At the WC level, molybdenum (Mo) shows a volume of the unit cell (2 atoms) of 30.82 Å³ and a volume per atom of 15.41 Å³.